Calculated properties

| Crystal | Symmetry | Functional | Result |
|---|---|---|---|
| CaYPd4Au2 | P4/mmm | r2SCAN | volume of the unit cell (8 atoms) 141.4 Å³ |
| Zr2Ti2CoPt | C2/m | EAM (force field) | volume of the unit cell (12 atoms) 211.1 Å³ |
| Sn5Si7 | P3m1 | LDA | unit cell volume 296.6 Å³; number of atoms in the cell 12 |
| AgGaSi2As2P2 | P-4 | r2SCAN | conventional cell volume (16 atoms) 333.9 Å³ |
| SnSb2Se2Te2 | R3m | PET-OMat-S+D3(BJ) (machine-learned potential) | unit cell volume (hexagonal axes) 609.4 Å³; number of atoms in the cell 21 |
| Cs3Li2Au3Se4 | P2/m | r2SCAN+rVV10 | cell volume V (Z = 1) 376.3 Å³ |
| CdPo | F-43m | HSE06+D3 | cell volume 290.8 Å³; number of formula units Z 4 |
| Y2Ag2ZrSnS8 | C2/m | SCAN+rVV10 | cell volume (Z = 2) 656.2 Å³ |
| PdNiSi | P4/nmm | r2SCAN+rVV10 | cell volume V (Z = 2) 74.75 Å³ |
| zinc-blende SiGe | - | WC | unit cell volume 171.5 Å³; number of formula units Z 4 |
| Ca3SnTe4 | I-42m | PBEsol | unit cell volume (Z = 2) 692.3 Å³ |
| CdTiN2 | Pna2_1 | PBEsol | unit-cell volume (Z = 4) 220.1 Å³; volume per atom 13.75 Å³ |
| Sr4CaZn | P4/mmm | AM05 | unit-cell volume (6 atoms) 232.2 Å³ |
| 1T-HfSe2 | P-3m1 | PET-MAD-S 1.6+D3(BJ) (machine-learned potential) | unit cell volume (3 atoms) 75.33 Å³ |
| HfZrBi | I4mm | r2SCAN+SOC | unit cell volume 138.9 Å³; number of atoms in the cell 6; volume per atom 23.15 Å³ |
| Ti5Se4 | I4/m | PBE | cell volume 329.9 Å³; number of formula units Z 2; volume per atom 18.33 Å³ |